{"formula": "Na2Ca2N", "sg": "P-3m1", "xc": "r2SCAN meta-GGA", "volume of the conventional unit cell [Å³]": 143.7, "number of formula units Z": 1}
{"formula": "orthorhombic strontium zincate", "sg": "Cmcm", "xc": "DFT (PBEsol)", "volume of the conventional unit cell (Z = 4) [Å³]": 217.0}
{"formula": "Lu4As3P", "sg": "Pm-3m", "xc": "DFT (PBEsol)", "volume of the conventional unit cell [Å³]": 172.3, "number of formula units Z": 1, "volume per atom [Å³]": 21.54}
{"formula": "KHf2N3", "sg": "P63/mmc", "xc": "r2SCAN meta-GGA", "volume of the conventional unit cell [Å³]": 166.3, "number of atoms in the cell": 12, "volume per atom [Å³]": 13.86}
{"formula": "triclinic TaSeBr", "sg": "P-1", "xc": "r2SCAN meta-GGA", "volume of the conventional unit cell [Å³]": 305.4, "number of formula units Z": 4}
{"formula": "orthorhombic AgRb3I2", "sg": "Immm", "xc": "PET-MAD-S 1.6 (machine-learned potential)", "volume of the conventional unit cell (Z = 2) [Å³]": 595.8}
{"formula": "Sc2GaAlN4", "sg": "R3m", "xc": "PET-MAD-S 1.6 (machine-learned potential)", "volume of the conventional unit cell (hexagonal axes) [Å³]": 240.7, "number of formula units Z": 3}
{"formula": "monoclinic WMnI5", "sg": "C2/m", "xc": "r²SCAN+U+rVV10", "volume of the conventional unit cell [Å³]": 1066, "number of formula units Z": 4}
{"formula": "Ca4Ru2CoIrSn8", "sg": "Cm", "xc": "MACE-MPA-0 (machine-learned potential)", "volume of the conventional unit cell [Å³]": 713.6, "number of formula units Z": 2}
{"formula": "D019 InTi3", "xc": "mBEEF", "volume of the conventional unit cell (8 atoms) [Å³]": 141.8, "volume per atom [Å³]": 17.73}
{"formula": "orthorhombic caesium thiocyanate", "sg": "Pnma", "xc": "r2SCAN meta-GGA", "volume of the conventional unit cell (Z = 4) [Å³]": 427.4}
{"formula": "tetragonal SnMn4Sr4Ge3", "sg": "I4mm", "xc": "HSE06 hybrid DFT", "remark": "not the ground state; doubtful", "volume of the conventional unit cell [Å³]": 632.5, "number of formula units Z": 2}
{"formula": "Mg2Ir3Si", "sg": "P63/mmc", "xc": "r2SCAN meta-GGA", "volume of the conventional unit cell (12 atoms) [Å³]": 184.2, "volume per atom [Å³]": 15.35}
{"formula": "orthorhombic CuCsClBr", "sg": "Cmcm", "xc": "BEEF-vdW", "volume of the conventional unit cell [Å³]": 527.1, "number of formula units Z": 4}
{"formula": "PbS", "sg": "P21/m", "xc": "HSE06 hybrid DFT", "volume of the conventional unit cell [Å³]": 244.8, "number of formula units Z": 4}
{"formula": "monoclinic ordered Cd0.75Zn0.25S0.25Se0.75", "sg": "Cm", "xc": "DFT (PBEsol)", "volume of the conventional unit cell [Å³]": 412.7, "number of atoms in the cell": 16}
{"formula": "monoclinic NiRu2", "sg": "C2/m", "xc": "SevenNet-0 (machine-learned potential)", "volume of the conventional unit cell [Å³]": 155.8, "number of formula units Z": 4, "volume per atom [Å³]": 12.99}
{"formula": "hexagonal LiIrNb", "sg": "P-62m", "xc": "r2SCAN meta-GGA", "volume of the conventional unit cell (9 atoms) [Å³]": 132.6}
{"formula": "trigonal Al10TaW", "sg": "P312", "xc": "DFT (PBEsol)", "volume of the conventional unit cell [Å³]": 186.2, "number of atoms in the cell": 12}
{"formula": "CaZrGeO5", "sg": "P-1", "xc": "r2SCAN meta-GGA", "volume of the conventional unit cell (Z = 2) [Å³]": 212.8, "volume per atom [Å³]": 13.30}
{"formula": "Sc4InGa", "sg": "Amm2", "xc": "HSE06 hybrid DFT", "volume of the conventional unit cell [Å³]": 262.5, "number of atoms in the cell": 12, "volume per atom [Å³]": 21.87}
{"formula": "Cu3V2O8", "sg": "P21/c", "xc": "r2SCAN meta-GGA", "volume of the conventional unit cell [Å³]": 298.5, "number of formula units Z": 2}
{"formula": "hexagonal GaInS2", "sg": "P-6m2", "xc": "PBE+D3(BJ)", "volume of the conventional unit cell [Å³]": 190.0, "number of formula units Z": 2}
{"formula": "orthorhombic PdKRbP2", "sg": "Cmcm", "xc": "r²SCAN+rVV10", "volume of the conventional unit cell (20 atoms) [Å³]": 528.2}